We ran DFT (PBEsol) on zinc-blende boron phosphide in No. 216 (external pressure of 20 GPa) and found that its lattice constant a is 4.372 Å, its density is 3.320 g/cc, its mean NN distance is 1.893 Å, its d_min(P–first shell) is 1.893 Å, its longest P–neighbour distance in the first coordination sphere is 1.893 Å and its relative volume change is -9.359 %. Experimentally, BP (cubic, F-43m) at ambient pressure has a = 4.54 Å and a density of 2.9 g/cm³ (298 K).

We ran DFT (PBE) on TiIrO4 in No. 47 and found that its lattice constant a is 3.087 Å, its lattice constant b is 6.456 Å and its unit-cell parameter c is 6.538 Å.

When wurtzite GaN in P63mc (-3% biaxial strain in the (0001) plane) is calculated with DFT (PBEsol), the lattice constant a is 3.087 Å, the unit-cell parameter c is 5.265 Å, the density is 6.398 g/cc, the mean NN distance is 1.913 Å, the d_min(Ga–first shell) is 1.913 Å and the longest Ga–neighbour distance in the first coordination sphere is 1.939 Å. As measured, unstrained GaN (P63mc) has a density of 6.09 g/cm³ (298 K). As measured, unstrained GaN (hexagonal, P63mc) has a = 3.18, c = 5.17 Å (300 K).

We ran DFT (PBEsol) on Ag3Cu5O4 in No. 8 (+0.8% uniaxial deformation along [001]) and found that its lattice constant a is 6.254 Å, its lattice constant b is 5.957 Å, its unit-cell parameter c is 9.244 Å, its density is 6.923 g/cc, its mean NN distance is 1.886 Å and its d_min(O–first shell) is 1.801 Å.

We ran DFT (PBEsol) on GaAl3P2As2 in No. 115 and found that its lattice constant a is 3.938 Å, its unit-cell parameter c is 11.13 Å, its density is 3.486 g/cc and its mean NN distance is 2.404 Å.

We ran DFT (PBEsol) on zinc selenide (ZnSe) (external pressure of 0.5 GPa) and found that its lattice constant a is 5.617 Å, its density is 5.410 g/cc, its mean NN distance is 2.432 Å, its d_min(Zn–first shell) is 2.432 Å, its longest Zn–neighbour distance in the first coordination sphere is 2.432 Å and its relative volume change is -0.715 %. Measurements on ZnSe (F-43m) at ambient pressure find a = 5.671 Å (300 K). Measurements on ZnSe (zincblende, F-43m) at ambient pressure find a density of 5.27 g/cm³.

When Ti2Pt2GeSi in No. 115 is calculated with DFT (PBEsol), the lattice constant a is 4.155 Å, the unit-cell parameter c is 5.883 Å, the density is 9.589 g/cc, the mean NN distance is 2.538 Å, the d_min(Ti–first shell) is 2.522 Å and the longest Ti–neighbour distance in the first coordination sphere is 2.570 Å.

When IrPtPd2Si4 in No. 6 is calculated with DFT (r2SCAN), the lattice constant a is 5.533 Å, the lattice constant b is 3.520 Å, the unit-cell parameter c is 6.043 Å and the lattice angle β of the conventional cell is 90.51 °.